{"formula": "Gd2Ni2Al", "sg": "Immm", "xc": "DFT (r2SCAN)", "volume of the conventional unit cell [Å³]": 189.3, "number of formula units Z": 2, "volume per atom [Å³]": 18.93}
{"formula": "UOF2", "sg": "Cmcm", "xc": "r2SCAN+rVV10", "volume of the conventional unit cell [Å³]": 195.5, "number of formula units Z": 4}
{"formula": "cubic Laves phase Co2Hf", "xc": "DFT-PBE", "volume of the conventional unit cell [Å³]": 325.9, "number of atoms in the cell": 24, "volume per atom [Å³]": 13.58}
{"formula": "h-RuZrAs", "xc": "DFT (r2SCAN)", "volume of the conventional unit cell [Å³]": 147.7, "number of formula units Z": 3}